Simulation summary

hcp Zn in P63/mmc by r2SCAN -> phonon entropy Sph(50 K) 5.7 J/(mol K), phonon entropy Sph(100 K) 16.2 J/(mol K), phonon entropy Sph(200 K) 31.0 J/(mol K), phonon entropy Sph(298 K) 40.4 J/(mol K), phonon entropy Sph(600 K) 57.6 J/(mol K), phonon entropy Sph(1000 K) 70.2 J/(mol K) [lab value: standard entropy 41.63 J/(mol K) (hcp, 298 K)]
Ba2Pt3AgIn4 intermetallic in P-4m2 by r2SCAN -> energy above the convex hull 19 meV atom⁻¹, atomisation energy per atom 4.05 eV atom⁻¹, density of states at the Fermi level 0.53 per eV per atom, γ_bare 12.5 mJ/(mol K²), density 9.47 g/cm^3, energy of formation including the spin-orbit interaction -0.674 eV atom⁻¹
TaCoGe (tantalum cobalt germanide) in P4/nmm, uniaxially strained by -0.75% along [001] by PBEsol+DMFT -> γel 3.360 mJ/(mol K²)
amorphous Al51La33Ta16 oxide by r2SCAN+rVV10 (remark: a learned potential made the glass) -> phonon entropy at 300 K 2.27 k_B per atom, zero-point vibrational energy 74.4 meV atom⁻¹
AgSO4·H2O in P-1 by r2SCAN+rVV10 -> phonon entropy Sph(50 K) 17.1 J/(mol K), phonon entropy Sph(100 K) 48.6 J/(mol K), phonon entropy Sph(200 K) 105.3 J/(mol K), phonon entropy Sph(298 K) 152.1 J/(mol K), phonon entropy Sph(600 K) 260.1 J/(mol K), phonon entropy Sph(1000 K) 356.4 J/(mol K)
Ag2AuF3 (silver gold fluoride) in C2/m by r2SCAN -> energy above the convex hull 78 meV atom⁻¹, atomisation energy per atom 2.96 eV atom⁻¹, density of states at the Fermi level 0.23 per eV per atom, γ_bare 3.24 mJ/(mol K²), density 8.48 g/cm^3, energy of formation including the spin-orbit interaction -0.991 eV atom⁻¹
ScCo2B2 (scandium cobalt boride) in I4/mmm by PBEsol, harmonic, at constant volume -> constant-volume heat capacity at 298 K (PBEsol, harmonic approximation) 96.0 J/(mol K)
AlGeSe in R-3m by r2SCAN+rVV10 -> constant-volume heat capacity at 50 K 19.8 J/(mol K), constant-volume heat capacity at 100 K 39.6 J/(mol K), constant-volume heat capacity at 200 K 60.3 J/(mol K), constant-volume heat capacity at 298 K 67.5 J/(mol K), constant-volume heat capacity at 600 K 72.9 J/(mol K), constant-volume heat capacity at 1000 K 74.1 J/(mol K)
NiZnAs (nickel zinc arsenide) in F-43m by PBEsol+DMFT -> γel 3.216 mJ/(mol K²)
SrAl2Ge2 (strontium aluminum germanide) in P-3m1 by r2SCAN -> 300 K volume 23.40 Å³ per atom, density at 300 K 4.07 g/cm^3, bulk modulus K0 in the static approximation 61 GPa, K(T = 0 K) 60 GPa, K(T = 300 K) 58 GPa, isobaric heat capacity at 300 K 117.5 J/(mol K)
amorphous Ni3Nb2 alloy by r2SCAN (remark: a learned potential made the glass) -> phonon entropy at 300 K 3.86 k_B per atom, zero-point vibrational energy 33.1 meV atom⁻¹
Sr3SmRhO6 (strontium samarium rhodium oxide) in R-3c by r2SCAN -> phonon entropy Sph(50 K) 16 J/(mol K), phonon entropy Sph(100 K) 68 J/(mol K), phonon entropy Sph(200 K) 174 J/(mol K), phonon entropy Sph(298 K) 258 J/(mol K), phonon entropy Sph(600 K) 432 J/(mol K), phonon entropy Sph(1000 K) 569 J/(mol K)